DFT results

GGA-PBEsol predicts that Sr2Ca2PBiO [I4mm] has a cell volume of 358.5 Å³, a number of formula units Z of 2 and a volume per atom of 25.61 Å³.

GGA-PBEsol predicts that MgSnZn6O8 [Cm] has a cell volume V of 401.4 Å³ and a number of formula units Z of 2.